Computed values

Ni3CrS4 in P-43m, #215 was studied in r²SCAN, where its elastic stiffness C11 equals 119 GPa, its elastic stiffness C12 equals 29.6 GPa and its elastic stiffness C44 equals 15.1 GPa.
Within OFR2, SrMgAu2Sn in I-4m2, #119 is found to have a V/N of 23.6 Å^3/atom.
Within r²SCAN+rVV10, C2H8NNaO6P2 in P-1 is found to have a rigidity modulus of 14.4 GPa, a modulus of elasticity in tension of 37.2 GPa, a Poisson's ratio of 0.29, a ρ of 2.04 g cm⁻³, a K of 25.4 GPa and a universal elastic anisotropy (A_U) of 2.3.
Within r²SCAN+rVV10, Fm-3m TaN(100)/F-43m ScPtSb(110), coincidence cell 2 (remark: this method failed a lab check: work of separation) is found to have an ideal work of separation of 1.97 J m⁻².
AuTaS3 in Cmcm, #63 was studied in r²SCAN, where its E_form equals -0.73 eV per atom.
Within HSE06+SOC, the AlAs1−xPx (x = 0.5625)/InxAl1−xP (x = 0.375) heterojunction, coherently strained to (001)-oriented In0.375Al0.625P is found to have a CBM of In0.375Al0.625P relative to AlAs0.4375P0.5625 of 0.176 eV, a VBM of AlAs0.4375P0.5625 relative to In0.375Al0.625P of 0.062 eV, a computed band gap of AlAs0.4375P0.5625 of 1.951 eV and a computed band gap of In0.375Al0.625P of 2.189 eV.
Within HSE12s, PtFe2 in Fm-3m, #225 (remark: without LO-TO splitting) is found to have a highest optical phonon frequency at Γ of 197 cm-1.
Within r²SCAN+rVV10, K3ZrS3 in C2/m is found to have a Zr–S nearest-neighbor distance of 2.42 Å and a K–S nearest-neighbor distance of 2.97 Å.
Within r²SCAN, Ag4AlSn in P4/mmm, #123 is found to have an average volume of silver atoms by Bader partitioning of 19.2 Å^3, an average volume of aluminum atoms by Bader partitioning of 9.8 Å^3 and an average volume of tin atoms by Bader partitioning of 22.7 Å^3.
Ba4AuBi2As2 in C2/m was studied in r²SCAN+rVV10, where its real permittivity ε′ at 633 nm equals 12 and its imaginary dielectric function ε_2(633 nm) equals 11.
Thulium replacing lanthanum in lanthanum oxyselenide in P-3m1, #164 (in the growth that favours it most) was studied in r²SCAN with HSE06 band edges, where its formation energy for E_F in the middle of the band gap equals 0.46 eV.
Ir2Si in Pnma, #62 was studied in r²SCAN, where its V/N equals 13.5 Å^3/atom.
Within r²SCAN, AgRhSnS4 in Imma (remark: without LO-TO splitting) is found to have a highest optical phonon frequency at Γ of 381 cm-1.
Within r²SCAN+rVV10, CsK2TlI4 in P2/m, #10 is found to have a principal EFG component V_zz at the Cs site of 1.74 ×10²¹ V/m², a Cs-site field-gradient asymmetry parameter of 0.80, an absolute value of eQV_zz/h at the cesium nucleus of 0.144 MHz, a Cs NQR frequency ν_NQR (highest line) of 0.029 MHz, a principal EFG component V_zz at the Tl site of -1.77 ×10²¹ V/m² and a Tl-site field-gradient asymmetry parameter of 0.61.
Within r²SCAN+SOC, holes in MgHg3Te4 in P-43m (remark: The undoped crystal's own electrons and holes change the coefficient by 10 μV/K or more up to 10¹⁸ per cm³ at 300 K, up to 10¹⁹ at 600 K and up to 10¹⁹ at 900 K, and the second set's often at heavier doping and lower temperature too. Those values, of which some even have their sign reversed, hang on the gap, and on giving electrons and holes the same relaxation time. r2SCAN usually makes a gap too narrow. HSE06 gives these bands a gap of 0.48 eV) is found to have a maximum S²σ/τ at 900 K for abs(S) ≥ 100 μV/K of 31 ×10¹⁰ W/(m K² s).
Germanium replacing gallium in iron trigallide in P42/mnm, #136 (site 8j at 0.34 0.34 0.26) was studied in r²SCAN with HSE06 band edges, where its unpaired electron count at charge +1 equals 0.00 and its unpaired electron count at charge 0 equals 1.